compound	symmetry	theory	energy above the convex hull [meV per atom]	energy of cohesion [eV atom⁻¹]	calculated density [g/cm3]	formation energy per atom including spin-orbit coupling [eV atom⁻¹]
CsGe2SbCl8	P-1	r²SCAN+rVV10	69	3.05	3.06	-1.201
CsBiGeI6	P312	r²SCAN+rVV10	63	2.48	4.43	-0.646